First-principles data

crystal & space group & functional & remark & result \\
\hline
Ca2CeIr & Cmcm & r²SCAN+SOC & another spin order may be lower & magnetic moment 1.06 μB per formula unit \\
Pt5AlTe2 & I4/mmm & r²SCAN+D4 & - & magnetic moment 0.00 μB/formula unit \\
Ti3VO8 & Immm & PBEsol & another spin order may be lower & magnetic moment 1.00 μB per formula unit \\
Zr2Co2PbBi & P-4m2 & r2SCAN & - & net moment per formula unit 0.00 μB \\
YMnGe2 & Cmcm & PBEsol & not the ground state & net magnetic moment 2.12 μB/formula unit \\
CaPtHf2O6 & Cmmm & r2SCAN & - & total spin moment 0.00 μB/formula unit \\
Rb10MnGa9O20(OH)4 & P1 & r²SCAN+rVV10 & - & magnetic moment 0.00 μB per formula unit \\
Cu2(CH4N2S)(CN)2 & P2_1 & r2SCAN & - & total magnetic moment per formula unit 0.00 μB \\
MgHg2MnTe4 & P-4m2 & r²SCAN+rVV10 & another spin order may be lower & total magnetization per formula unit 5.00 Bohr magnetons \\
Fe3Ru4Al8 & R-3m & r2SCAN & - & net moment per formula unit 1.22 μB \\
Fe3Co2Ni & P2/m & PBEsol+SOC & another spin order may be lower & net magnetisation 11.95 μB per formula unit \\
Gd2Ru3Al & R-3m & r2SCAN & - & net moment 12.23 μB/formula unit \\